Calculated properties

Q: What does r2SCAN+rVV10 give for Al4CO4(110) deposited on rhombohedral InSe(0001)?
A: The work of separation is 0.266 J m-2, the shortest film–substrate distance is 2.68 angstrom and the interfacial dipole shift is 0.486 eV.

Q: What does r²SCAN give for Y6GeC2S3 in C2/m?
A: The resistivity–mean free path product along the worst axis is 115 ×10⁻¹⁶ Ω m².